Calculations on Sr6Te4SSe (space group C2/m) with HSE yield a volume of the unit cell (Z = 2) of 832.6 Å³.
With r²SCAN, we obtain for trigonal Mg4S5Se3Zn4 (space group P3m1, trigonal) a volume of the unit cell (16 atoms) of 357.1 Å³.
With GGA-PBEsol, we obtain for tetragonal MoSe5V (space group I4mm, tetragonal) a volume of the unit cell of 488.2 Å³, a number of formula units Z of 2 and a volume per atom of 34.87 Å³.
Calculations on orthorhombic La2O5Sn (space group Pbam, orthorhombic) with GGA-PBEsol yield a volume of the unit cell (16 atoms) of 213.9 Å³.
Calculations on ThCr2Si2-type As2BaPd2 with GGA-PBEsol yield a volume of the unit cell of 206.1 Å³ and a number of atoms in the cell of 10.
Calculations on tetragonal Pt3RuSi4Sr2 (space group P-4m2, tetragonal) with PET-OMat-S (machine-learned potential) yield a volume of the unit cell of 183.2 Å³ and a number of atoms in the cell of 10.
With BEEF-vdW, we obtain for Cu2TeI6 (space group R-3) a volume of the unit cell (hexagonal axes) of 1108 Å³ and a number of formula units Z of 3.
Calculations on zinc-blende SiSn with GFN1-xTB (tight binding) yield a volume of the unit cell (8 atoms) of 219.5 Å³ and a volume per atom of 27.44 Å³.